Simulation summary

Crystal  Space group  System  Theory  Remark  Result
Tm6Cu16Al7  #225  single ruthenium impurity atom  r²SCAN  it replaces Cu; with a chemical potential of -0.22 eV for the replaced atom  heat of solution from its element -0.35 eV
ScV2Al20  #227  single manganese impurity atom  r²SCAN  it replaces Al; with a chemical potential of 0.0 eV for the replaced atom  heat of solution from its element -0.62 eV
L12 CoPt3  -  single copper impurity atom  r²SCAN  it replaces Co; with a chemical potential of -0.44 eV for the replaced atom  heat of solution from its element -0.47 eV
fluorite-type PtSn2  #225  single tungsten impurity atom  r²SCAN  it replaces Pt; with a chemical potential of -1.31 eV for the replaced atom  heat of solution from its element 1.62 eV
Sc5S6  #12  dilute zirconium substitutional on scandium (Zr_Sc)  r²SCAN  with a chemical potential of -2.12 eV for the replaced atom  heat of solution from its element -1.18 eV
hcp Ru  P63/mmc  dilute Mn solute  r²SCAN  it replaces Ru  heat of solution from its element 0.04 eV; heat of solution at saturation 0.29 eV; change of volume -0.3 Å³ per solute atom; solute moment 3.2 μB
epsilon-tantalum nitride  #189  dilute vanadium substitutional on tantalum  r²SCAN  with a chemical potential of -1.69 eV for the replaced atom  heat of solution from its element -1.26 eV
AuSn2  Pbca  dilute La solute  r²SCAN  it replaces Sn; with a chemical potential of 0.0 eV for the replaced atom  heat of solution from its element -1.52 eV
Nb3Al2C  P4132  dilute Sr solute  r²SCAN  it replaces Nb; with a chemical potential of -0.46 eV for the replaced atom  heat of solution from its element 4.26 eV
Ca2W2N5  #12  single hafnium impurity atom  r²SCAN  it replaces W; with a chemical potential of -0.99 eV for the replaced atom  heat of solution from its element -3.81 eV
B20 manganese monosilicide  -  single phosphorus impurity atom  r²SCAN  it replaces Si; with a chemical potential of -0.14 eV for the replaced atom  heat of solution from its element -0.23 eV
eta-manganese(II) nitride  -  single antimony impurity atom  r²SCAN  it replaces Mn; with a chemical potential of -0.29 eV for the replaced atom  heat of solution from its element 2.77 eV
δ-niobium nitride  -  single aluminum impurity atom  r²SCAN  it replaces Nb; with a chemical potential of -0.69 eV for the replaced atom  heat of solution from its element -1.18 eV
Hf5C4N  #71  single silicon impurity atom  r²SCAN  it replaces C; with a chemical potential of -1.92 eV for the replaced atom  heat of solution from its element 1.77 eV
Ni3Rh3S8  R-3m  dilute Mn solute  r²SCAN  it replaces Ni; with a chemical potential of -0.58 eV for the replaced atom  heat of solution from its element -1.81 eV
ScMnGe  #189  dilute boron substitutional on germanium (B_Ge)  r²SCAN  with a chemical potential of -1.44 eV for the replaced atom  heat of solution from its element -0.48 eV